First-principles data

According to DFT-r2SCAN, the bismuth gold oxide BiAuO$_2$ in Cmcm has a unit cell volume (16 atoms) of 312.2 Å³.
According to SevenNet-l3i5 (machine-learned potential), Ba3HfSn2O9 in Cmmm has a unit cell volume (Z = 2) of 441.9 Å³.
According to DFT-r2SCAN, the strontium cobalt silicide SrCoSi$_3$ in I4mm has a volume of the conventional unit cell of 167.8 Å³ and a number of formula units Z of 2.
According to DFT-PBE, TaTiCN in P3m1 has a cell volume V (Z = 1) of 43.79 Å³.
At the revTPSS level, NiAu3 in P63/mmc shows a unit cell volume of 123.3 Å³, a number of formula units Z of 2 and a volume per atom of 15.42 Å³.
At the DFT-PBEsol level, the scandium gallium nitride ScGaN$_2$ in R3m shows a unit cell volume (hexagonal axes) of 306.4 Å³, a number of formula units Z of 6 and a volume per atom of 12.77 Å³.
At the DFT-r2SCAN level, the Pd-Au-Ag-Cu compound PdAuAgCu in I$\bar{4}$m2 shows a volume of the unit cell of 122.5 Å³ and a number of atoms in the cell of 8.
At the rVV10 level, Ge$_2$Bi$_2$S$_5$ in P$\bar{3}$m1 shows a unit cell volume of 218.4 Å³, a number of atoms in the cell of 9 and a volume per atom of 24.26 Å³.
At the DFT-r2SCAN level, the lead zirconium oxide PbZrO$_3$ in Pnma shows a unit cell volume of 282.4 Å³ and a number of atoms in the cell of 20.
According to PET-OMat-S (machine-learned potential), the chromium iron oxide CrFeO$_3$ in R3c has a cell volume V (hexagonal axes, Z = 6) of 312.8 Å³ and a volume per atom of 10.43 Å³.
At the DFT (LDA) level, YbPt3 in Pm-3m shows a unit cell volume of 62.18 Å³ and a number of atoms in the cell of 4.
At the DFT-r2SCAN level, the Pb-Bi compound Pb$_7$Bi$_2$ in P$\bar{3}$1m shows a cell volume V (9 atoms) of 282.6 Å³.
At the DFT-r2SCAN level, Nd3Ni4Si4 in Immm shows a volume of the conventional unit cell (22 atoms) of 377.7 Å³.
At the DFT-HSE06 level, the potassium beryllium antimonide KBeSb in P$\bar{6}$m2 shows a conventional cell volume of 83.41 Å³, a number of formula units Z of 1 and a volume per atom of 27.80 Å³.
According to PBE0, the magnesium zinc hafnium fluoride MgZn$_7$Hf$_8$F$_{48}$ in R$\bar{3}$ has a unit cell volume (hexagonal axes) of 3128 Å³ and a number of formula units Z of 3.
At the DFT-r2SCAN level, La4PtPS2 in P2/m shows a volume of the unit cell (Z = 1) of 214.9 Å³.
According to WC, the Sc-Zr-Bi compound ScZrBi in P4/nmm has a volume of the unit cell (Z = 2) of 143.0 Å³.
According to PET-MAD-S 1.6 (machine-learned potential), CuInNF in P3m1 has a cell volume V of 60.94 Å³, a number of atoms in the cell of 4 and a volume per atom of 15.24 Å³.
According to r²SCAN+rVV10, the Co-Ni-Be compound CoNiBe$_2$ in Fm$\bar{3}$m has a volume of the conventional unit cell (16 atoms) of 135.7 Å³ and a volume per atom of 8.480 Å³.
According to PET-OMat-S (machine-learned potential), In$_2$AlAs$_2$Sb in Imm2 has a unit-cell volume of 356.3 Å³ and a number of formula units Z of 2.
At the HSEsol level, the Mg-Sc-Ti compound MgScTi in I4mm shows a unit cell volume (6 atoms) of 124.1 Å³ and a volume per atom of 20.69 Å³.
At the HISS level, GdSc$_5$TeO$_{12}$ in P1 shows a conventional cell volume of 222.7 Å³, a number of atoms in the cell of 19 and a volume per atom of 11.72 Å³.
At the r²SCAN+rVV10+SOC level, Nb8Te3S in I4mm shows a volume of the unit cell of 506.4 Å³ and a number of formula units Z of 2.
At the DFT-r2SCAN level, the Hf-Pt compound Hf$_3$Pt in P6$_3$/mmc shows a volume of the unit cell (8 atoms) of 156.5 Å³.